According to MACE-MPA-0 (machine-learned potential), CaMg3H4As4 in P2, No. 3 (remark: without LO-TO splitting) has a highest Γ-point phonon frequency of 1937 cm-1. At the r²SCAN+U level, Ca2NiSbO6 in P-1 (remark: without LO-TO splitting) shows a highest Γ-point phonon frequency of 699 cm-1. According to MACE-MPA-0 (machine-learned potential), TiAu3In2 in P4/mmm (remark: without LO-TO splitting) has a highest Γ-point phonon frequency of 171 cm-1. According to r²SCAN+rVV10, C2H6KN4O4P in Fdd2, No. 43 (remark: without LO-TO splitting) has a highest Γ-point phonon frequency of 3570 cm-1.